{"compound": "orthorhombic Cs₇Au₅O₂", "space_group": "Immm", "method": "HSE06+SOC", "undoped Seebeck coefficient (a, 900 K) [μV/K]": -700, "undoped Seebeck coefficient (b, 900 K) [μV/K]": -995, "undoped Seebeck coefficient (c, 900 K) [μV/K]": -1056}